A (010)-oriented surface of monoclinic Ag2PtO3 in C2/m was studied in r2SCAN (remark: may be polar), where its surface energy equals 0.8 J/m2.
Within r2SCAN, a (112)-oriented surface of tetragonal Ca2Pd9Hg in P4/mmm is found to have a surface energy of 1.2 J/m2.
Within PBEsol, the (112) surface of Fe4CoB3 in I4/mcm is found to have a surface energy of 3.0 J/m2.
Within PET-OMAD-S (machine-learned potential), the (001) surface of Ca2In2Bi3 in C2/m (10.5 Å film) (remark: doubtful) is found to have a surface energy of 0.4 J/m2.
A (001)-oriented surface of tetragonal MgCdGe2P4 in I-4 was studied in r2SCAN, where its surface energy equals 0.9 J/m2.
A (11-20)-oriented surface of rhombohedral KTmS2 in R-3m (thickness t = 6.0 Å) was studied in PBEsol, where its surface energy equals 0.7 J/m2.
Within r2SCAN+rVV10, a (001)-oriented surface of monoclinic MgPdO3 in C2/m (remark: may be polar) is found to have a surface energy of 1.9 J/m2.
The (010) surface of Mg2NiZnGeSi in Pmm2 (no spin) was studied in r2SCAN, where its surface energy equals 1.0 J/m2.
Within r2SCAN, a (130)-oriented surface of orthorhombic BaGdCuTe3 in Cmcm is found to have a surface energy of 0.4 J/m2.
A (40-1)-oriented surface of monoclinic Bi3S4 in C2/m (top layer half a plane of Bi, then S) was studied in r2SCAN+rVV10, where its surface energy equals 0.2 J/m2.
Within r2SCAN, a (0001)-oriented surface of hexagonal TmIr3B2 in P6/mmm (top layer half a plane of TmB2, then 3 Ir) is found to have a surface energy of 2.4 J/m2.
The (100) surface of ZnAl2Se2S2 in C2 was studied in r2SCAN, where its surface energy equals 0.6 J/m2.
Within r2SCAN, the (101) surface of La2PdGa10 in I4/mmm (ending in Ga over Ga, Ga, Ga and La) is found to have a surface energy of 0.9 J/m2.
Within r2SCAN+rVV10, a (21-34)-oriented surface of rhombohedral Mg3MoO6 in R-3 is found to have a surface energy of 1.4 J/m2.
A (001)-oriented surface of monoclinic CuFe2GeC2O4F12 in C2/c was studied in r2SCAN+rVV10 (remark: may be polar), where its surface energy equals 0.6 J/m2.
A (10-11)-oriented surface of rhombohedral Pr3Th4N7 in R3 was studied in r2SCAN, where its surface energy equals 1.4 J/m2.
The (11-20) surface of Sr3NiRhO6 in R-3c (ending in 2 Sr over 2 O) was studied in r2SCAN, where its surface energy equals 1.1 J/m2.
A (101)-oriented surface of tetragonal Li14ZnSn in P4/mmm was studied in r2SCAN, where its surface energy equals 0.6 J/m2.
Within r2SCAN+D4, the (101) surface of TeO2 in I-42d is found to have a surface energy of 0.4 J/m2.
Within r2SCAN+rVV10, a (013)-oriented surface of orthorhombic ThNi3B in Imma (NM calculation) is found to have a surface energy of 2.1 J/m2.
A (001)-oriented surface of tetragonal SmOs4B4 in P42/n (top layer Os2B2, then Sm) was studied in r2SCAN, where its surface energy equals 3.0 J/m2.
Within r2SCAN+U, a (21-30)-oriented surface of hexagonal FeInO3 is found to have a surface energy of 1.4 J/m2.
A (001)-oriented surface of orthorhombic Ti6Ru5Ir in Immm (thickness t = 19.4 Å) was studied in PBEsol, where its surface energy equals 2.7 J/m2.
Within r2SCAN, a (101)-oriented surface of triclinic Cs2Li2SiO4 in P-1 is found to have a surface energy of 0.3 J/m2.
A (20-21)-oriented surface of hexagonal CaNi2Zn3 in P6/mmm (NM calculation) was studied in r2SCAN, where its surface energy equals 1.3 J/m2.
Within r2SCAN, a (110)-oriented surface of L12 MnZn3 is found to have a surface energy of 1.3 J/m2.
Within r2SCAN+rVV10, a (001)-oriented surface of tetragonal SnS in P41212 is found to have a surface energy of 0.1 J/m2.
Within r2SCAN+rVV10, the (111) surface of (C2H6)(CH4)(HCl)2(PCl2F) in P1 is found to have a surface energy of 0.1 J/m2.
The (010) surface of Cu2MgSiSe4 in Pmn21 (ending in 2 Se over 2 Cu) was studied in r2SCAN, where its surface energy equals 0.2 J/m2.
Within r2SCAN+D4, a (211)-oriented surface of tetragonal Y3ZnC3 in P4/mmm is found to have a surface energy of 1.2 J/m2.
The (001) surface of Zr4Pt13Au3 in Pmm2 was studied in r2SCAN, where its surface energy equals 1.2 J/m2.
A (210)-oriented surface of orthorhombic SrCu2S2 in Pnma (top layer S, then S and Sr) was studied in r2SCAN, where its surface energy equals 0.7 J/m2.